Crystal & Symmetry & Case & Functional & Result \\
\hline
KCaPu2Br8 & P2/m & - & r²SCAN+rVV10 & net magnetization 0.9 μ_B/atom \\
Sc2NiAl8 & P4/mmm & - & r2SCAN & electric field gradient Vzz at Sc -0.04 ×10²¹ V/m²; η of the EFG at Sc 0.00; Sc quadrupolar coupling constant CQ (absolute value) 0.229 MHz; highest-frequency Sc NQR line 0.049 MHz; electric field gradient Vzz at Ni 0.63 ×10²¹ V/m²; η of the EFG at Ni 0.00 \\
Ba₂InO₆W & I4/mmm, no. 139 & - & r²SCAN+U & electric field gradient Vzz at Ba -3.53 ×10²¹ V/m²; η of the EFG at Ba 0.00; Ba quadrupolar coupling constant CQ (absolute value) 20.2 MHz; highest-frequency Ba NQR line 10.1 MHz; electric field gradient Vzz at In 4.32 ×10²¹ V/m²; η of the EFG at In 0.00 \\
As₄Cd₂SiSn & I4̄, no. 82 & - & r²SCAN+rVV10 & Cd-projected mean phonon frequency 100 cm^-1; Sn-projected mean phonon frequency 135 cm^-1; Si-projected mean phonon frequency 331 cm^-1; As-projected mean phonon frequency 172 cm^-1 \\
chalcopyrite As₂CdSi & I4̄2d, no. 122 & n-type carriers & r²SCAN + SOC & thermoelectric power at 300 K and a carrier density of 1e+18 cm⁻³ -181 uV/K; thermoelectric power at 300 K and a carrier density of 1e+19 cm⁻³ -57 uV/K; thermoelectric power at 300 K and a carrier density of 1e+20 cm⁻³ -62 uV/K \\
ordered Ba₀.₂₅Ca₀.₇₅Pd₂ & P3m1, no. 156 & - & vdW-DF3-opt2 & average DOS within approximately ±0.4 eV of the Fermi level 0.423 states/eV per atom \\
W₀.₅Mo₀.₅Te₂/GaTe heterobilayer & - & - & r²SCAN+rVV10 with HSE06 band edges & CBO (W0.5Mo0.5Te2 relative to GaTe) -0.0865 eV \\
Ni3Ga & I4/mmm & - & r²SCAN+rVV10 & volume per atom 11 Å³ per atom \\
In₄Se₃ & Pnnm, no. 58 & S replacing Se (S_Se), site 4g at 0.35 0.1 0, in the growth that favours it most & r²SCAN+rVV10 with HSE06 band edges & formation energy with the Fermi level at midgap 0.06 eV \\
open-framework Si (Si24) & - & at 600 K & r2SCAN & lattice contribution to the thermal conductivity parallel to a 40 W/m-K; lattice thermal conductivity along the b axis 22 W/m-K; κL along c 26 W/m-K \\
Ba2PdZn5 & Cmcm & - & r2SCAN & Fermi-level density of states 0.41 per eV per atom \\
GdGeNi & P6₃/mmc, no. 194 & - & r2SCAN & net magnetization 2.4 μ_B/atom \\